Computed values

crystal; space group; method; ΔH_f [eV atom⁻¹]
M-NbDyO4; -; r2SCAN0; -3.53
Bi3GaTe6; R-3m; r2SCAN+rVV10; -0.22
FrInTe; Cmcm; r2SCAN+rVV10; -0.79
MgScPt2Ga2; P-3m1; r²SCAN; -0.94
TiRb2BrCl5; I4mm; HSE06; -1.90
Cs2LiRhCl6; P-3m1; r²SCAN; -1.76
ordered LiSrBr0.5Cl2.5; P1; HSE06; -2.30
OsKF8; P4/nmm; r²SCAN; -2.08
YPbSnGe; Cmcm; r²SCAN; -0.42
MnNi2Li; Fm-3m; PBEsol; 0.03
InZnSc; F-43m; SevenNet-l3i5 (machine-learned potential); -0.34
Rh3PtNa3O8; R-3m; r²SCAN; -1.22